Computed values

We ran r2SCAN+rVV10 on rhombohedral thallium bismuth selenide [R-3m, no. 166] and found that its in-plane (ab) electron effective mass is 0.14 m_e and its electron effective mass along c is 0.16 m_e.

When orthorhombic Sr3Au2Ga3 [Cmcm, no. 63] is calculated with r2SCAN, the lightness in the CIE L*a*b* color space is 81, the colour parameter a* is 0.00, the CIELAB b* is 5 and the chroma C* is 5.

When tetragonal ZrFe2Si2(001) [I4/mmm, no. 139] is calculated with r2SCAN, the WF is 3.52 eV.

When Ca2Pt2O5 [P21/c] is calculated with r2SCAN, the magnetic moment is 0.00 μ_B/atom.

We ran r2SCAN on ZrVRh6 [P4/mmm] and found that its lightness in the CIE L*a*b* color space is 86, its colour parameter a* is 1, its CIELAB b* is 5 and its chroma C* is 5.

We ran r2SCAN+rVV10 on monoclinic Eu3Al2As4 [C2/c, no. 15] and found that its magnetic moment is 2.33 μ_B/atom.

We ran r2SCAN on LiNiPaS3 [P21/m] and found that its density of states effective mass for electrons is 16 m_e, its electron effective density of states (Nc) at 300 K is 1.6e+21 cm^-3, its E_CB2 − E_CB1 is 0.00 eV, its effective mass of a hole (m*_h) is 1.8 m_e, its valence band DOS mass is 2.1 m_e and its valence band effective density of states N_v at 300 K is 7.4e+19 cm^-3.

When K2GeSeS2 [P-1] is calculated with r2SCAN+rVV10, the mean energy of the filled selenium 4p states measured from the valence band edge is -0.96 eV, the occupation n_3p per S atom is 4.8 and the mean energy of the filled sulfur 3p states measured from the valence band edge is -1.74 eV.

When trigonal Mg3Ni4Sn2 [P-3m1, no. 164] is calculated with r2SCAN, the G is 48.8 GPa, the E is 127 GPa, the Poisson's coefficient ν is 0.31, the density ρ is 6.77 g/cm^3, the K is 109 GPa and the elastic anisotropy index Aᵁ is 2.0.

In experiments on ZnS (sphalerite, F-43m), the Debye temperature is 310 K. We ran r2SCAN on trigonal zinc sulfide [P3m1, no. 156] and found that its maximum phonon frequency is 343 cm-1, its average phonon wavenumber is 213 cm-1, its equivalent Debye temperature for the first phonon frequency moment is 409 K, its maximum phonon gap width Δω_max is 65 cm-1, its zero-point energy correction is 39.6 meV/atom and its specific heat at constant volume at 298 K is 0.462 J/(g K).

When cubic ordered Cd0.25Zn0.75S [P-43m, no. 215] is calculated with r2SCAN, for one domain at 0 K, the magnitude of d_33 along [001] is 0.0 pC/N.

We ran mTASK on tetragonal ordered ZnSn0.5Ge0.5N2 [I-4, no. 82] (+1% uniaxial strain along [001]) and found that its calculated VBM–CBM gap is 1.54 eV.

When monoclinic Mg8Pd2Ga [Cm, no. 8] is calculated with r2SCAN, the Pd 4d projected DOS at the Fermi level (states/eV per Pd atom) is 0.077, the Ga 4s projected DOS at the Fermi level (states/eV per Ga atom) is 0.041 and the Ga 4p projected DOS at the Fermi level (states/eV per Ga atom) is 0.48.

When orthorhombic Ag8GaAl4 [Amm2, no. 38] is calculated with r2SCAN, the average Bader volume of Ag is 19.0 Å3, the average Bader volume of Ga is 17.6 Å3 and the average Bader volume of Al is 11.9 Å3.

We ran r2SCAN on CeIr3 [R-3m] and found that its imaginary part of the interband dielectric function at 0.5 eV is 100, its imaginary part of the interband dielectric function at 0.75 eV is 83, its imaginary part of the interband dielectric function at 1 eV is 74, its imaginary part of the interband dielectric function at 1.25 eV is 61, its imaginary part of the interband dielectric function at 1.5 eV is 50 and its imaginary part of the interband dielectric function at 2 eV is 33.

When the (21-31) surface of YAl3Te6 [P-31c] is calculated with r2SCAN+rVV10, the surface energy is 0.38 J/m2.

We ran r2SCAN on Cr/AlAs(001) and found that its interfacial energy σ is 1.95 J/m2.

We ran r2SCAN on the (110) surface of Na2ZnS2 [Ibam] (ending in Na over S, from the bulk band edges) and found that its valence band maximum below the vacuum level is 4.09 eV.

When Cu2PbSTeSe [P21] is calculated with PBEsol, the softest optical mode frequency at q = 0 (negative if unstable) is 17.68 cm-1.

When SrFeF5 [Cm] is calculated with HSE06, the calculated VBM–CBM gap is 5.09 eV.

When rhombohedral cesium dodecachlorododecaborate [R-3, no. 148] (at 300 K) is calculated with r2SCAN, the cubic anharmonic force as a percentage of the harmonic force at classical thermal displacements is 15.

We ran r2SCAN+rVV10 on orthorhombic PtBi2Te [Pnma, no. 62] and found that its EFG tensor eigenvalue V_zz for Bi is 50.7 ×10²¹ V/m², its EFG asymmetry (Bi) is 0.19, its magnitude of the Bi quadrupole coupling constant is 517 MHz, its highest pure quadrupole resonance frequency of bismuth is 85.9 MHz and its EFG asymmetry (Te) is 0.98.

When MgO2H2(0001) covered by Li2O(111) is calculated with r2SCAN+rVV10 with HSE06 band edges, the hole barrier from Li2O into MgO2H2 is 1.21 eV and the electron barrier from MgO2H2 into Li2O is 1.33 eV.

We ran r2SCAN+rVV10 on trigonal IrSbTe4 [P-3m1, no. 164] and found that its magnetic moment is 0.00 μ_B/atom.